Computed values

We ran r²SCAN on EuIrGa2 in Cmcm and found that its Ga quadrupolar coupling constant CQ (absolute value) is 31.3 MHz and its highest zero-field quadrupole resonance frequency of the Ga nuclei is 15.7 MHz.
When CrGePO in P4/nmm is calculated with r²SCAN, the Ge quadrupolar coupling constant CQ (absolute value) is 13.5 MHz, the highest zero-field quadrupole resonance frequency of the Ge nuclei is 2.24 MHz, the phosphorus electric field gradient (Vzz) is -4.63 ×10²¹ V/m², the phosphorus electric field gradient (EFG) asymmetry parameter is 0.08, the oxygen electric field gradient (Vzz) is -5.68 ×10²¹ V/m² and the oxygen electric field gradient (EFG) asymmetry parameter is 0.04.
When intermetallic TaCoRh2 in P4/mmm is calculated with r²SCAN, the Co quadrupolar coupling constant CQ (absolute value) is 43.0 MHz, the highest zero-field quadrupole resonance frequency of the Co nuclei is 9.21 MHz, the rhodium electric field gradient (Vzz) is -5.30 ×10²¹ V/m² and the rhodium electric field gradient (EFG) asymmetry parameter is 0.88.
When intermetallic CaNiCuZn in R3m is calculated with r²SCAN, the Ni quadrupolar coupling constant CQ (absolute value) is 12.2 MHz, the highest zero-field quadrupole resonance frequency of the Ni nuclei is 6.11 MHz, the copper electric field gradient (Vzz) is 5.82 ×10²¹ V/m², the copper electric field gradient (EFG) asymmetry parameter is 0.00, the Cu quadrupolar coupling constant CQ (absolute value) is 31.0 MHz and the highest zero-field quadrupole resonance frequency of the Cu nuclei is 15.5 MHz.
When Sc4ZnGaAl2 in R-3m is calculated with r²SCAN, the Ga quadrupolar coupling constant CQ (absolute value) is 1.01 MHz, the highest zero-field quadrupole resonance frequency of the Ga nuclei is 0.506 MHz, the aluminum electric field gradient (Vzz) is 0.14 ×10²¹ V/m², the aluminum electric field gradient (EFG) asymmetry parameter is 0.00, the Al quadrupolar coupling constant CQ (absolute value) is 0.483 MHz and the highest zero-field quadrupole resonance frequency of the Al nuclei is 0.145 MHz.
When TaNb2Si6 in C222 is calculated with r²SCAN, the Nb quadrupolar coupling constant CQ (absolute value) is 19.7 MHz and the highest zero-field quadrupole resonance frequency of the Nb nuclei is 3.01 MHz.
When Ba4Fe2WMoO12 in C2 is calculated with r2SCAN+U, the Mo quadrupolar coupling constant CQ (absolute value) is 1.30 MHz and the highest zero-field quadrupole resonance frequency of the Mo nuclei is 0.389 MHz.
When the potassium sodium beryllium fluoride KNaBeF4 in P2_1/m is calculated with r²SCAN, the Na quadrupolar coupling constant CQ (absolute value) is 2.40 MHz, the highest zero-field quadrupole resonance frequency of the Na nuclei is 1.26 MHz, the beryllium electric field gradient (Vzz) is 0.101 ×10²¹ V/m², the beryllium electric field gradient (EFG) asymmetry parameter is 0.39, the Be quadrupolar coupling constant CQ (absolute value) is 0.129 MHz and the highest zero-field quadrupole resonance frequency of the Be nuclei is 0.066 MHz.
We ran r²SCAN on intermetallic MgPt6Bi in P4/mmm and found that its Bi quadrupolar coupling constant CQ (absolute value) is 118 MHz and its highest zero-field quadrupole resonance frequency of the Bi nuclei is 19.7 MHz.
When intermetallic BaNiPtIn2 in P4/nmm is calculated with r²SCAN, the Ni quadrupolar coupling constant CQ (absolute value) is 6.89 MHz and the highest zero-field quadrupole resonance frequency of the Ni nuclei is 3.44 MHz.
When EuCuCmTe3 in Cmcm is calculated with r2SCAN+rVV10, the Cu quadrupolar coupling constant CQ (absolute value) is 3.77 MHz and the highest zero-field quadrupole resonance frequency of the Cu nuclei is 2.17 MHz.
When BiCr(SeO3)3 in P2_12_12_1 is calculated with r2SCAN+U, the Cr quadrupolar coupling constant CQ (absolute value) is 7.46 MHz and the highest zero-field quadrupole resonance frequency of the Cr nuclei is 3.83 MHz.